Simulation summary

orthorhombic AsGaOSr in Cmcm / r2SCAN+rVV10 / unit cell volume (16 atoms): 305.4 Å³
monoclinic Au2Ba2Zn in C2/m / r2SCAN meta-GGA / unit cell volume: 609.2 Å³ / number of atoms in the cell: 20 / volume per atom: 30.46 Å³
PdRuMoO6 in P1 / r2SCAN meta-GGA / unit cell volume (72 atoms): 828.0 Å³
orthorhombic S2Sc4Si in Cmcm / r2SCAN+rVV10 / unit cell volume: 535.6 Å³ / number of atoms in the cell: 28 / volume per atom: 19.13 Å³
trigonal In8S7Se15W7 in P-3 / r2SCAN meta-GGA / unit cell volume: 1917 Å³ / number of formula units Z: 2
rhombohedral AlInN2 in R-3m / DFT (PBE) / unit cell volume (hexagonal axes): 128.6 Å³ / number of formula units Z: 3
YAg6Al6 in Immm / r2SCAN meta-GGA / unit cell volume: 458.9 Å³ / number of formula units Z: 2 / volume per atom: 17.65 Å³
tetragonal Co3Ti in I4/mmm / DFT (PBEsol) / unit cell volume: 90.10 Å³ / number of formula units Z: 2
monoclinic Se2Sr in C2/m / DFT-LDA / unit cell volume: 156.3 Å³ / number of atoms in the cell: 6
orthorhombic yttrium orthotantalate in Pmn2_1 / DFT (PBE) / unit cell volume: 264.3 Å³ / number of atoms in the cell: 12
cubic MgPdZnZr in F-43m / r2SCAN meta-GGA / unit cell volume (Z = 4): 276.7 Å³
orthorhombic EuGe2Sr in Amm2 / r2SCAN meta-GGA / unit cell volume (8 atoms): 220.6 Å³
orthorhombic InPt2Sc in Cmcm / HISS / unit cell volume: 276.9 Å³ / number of atoms in the cell: 16 / volume per atom: 17.31 Å³
MgBeSe2 in I-42d / r2SCAN+rVV10 / unit cell volume: 338.2 Å³ / number of formula units Z: 4 / volume per atom: 21.14 Å³
tetragonal Nb3Pt5 in P4/mmm / HSE06 hybrid DFT / unit cell volume: 126.1 Å³ / number of atoms in the cell: 8 / volume per atom: 15.77 Å³
rhombohedral Hf5S8 in R-3m / r2SCAN meta-GGA / unit cell volume (hexagonal axes): 794.4 Å³ / number of atoms in the cell: 39 / volume per atom: 20.37 Å³
wurtzite boron monophosphide / GFN1-xTB (tight binding) / unit cell volume (Z = 2): 47.93 Å³
orthorhombic Ca3Te4Y in Cmmm / r2SCAN+rVV10 / unit cell volume (16 atoms): 493.6 Å³
tetragonal AgBO4Zn2 in I-42m / DFT (PBEsol) / unit cell volume: 165.4 Å³ / number of atoms in the cell: 16
orthorhombic CMgSc3 in Cmmm / DFT (PBEsol) / unit cell volume (20 atoms): 385.3 Å³
hexagonal CGePb2 in P6_3mc / PET-MAD-S 1.6 (machine-learned potential) / unit cell volume: 202.2 Å³ / number of formula units Z: 2 / volume per atom: 25.27 Å³
KLaFeTaO6 in P4mm / DFT (PBEsol) (remark: not the ground state) / unit cell volume (Z = 1): 122.4 Å³ / volume per atom: 12.24 Å³
HfSiO4 in F-43m / PET-OMAD-S+D3(BJ) (machine-learned potential) / unit cell volume (24 atoms): 547.4 Å³
orthorhombic CoPtRh3 in Cmcm / r2SCAN meta-GGA / unit cell volume (Z = 4): 272.2 Å³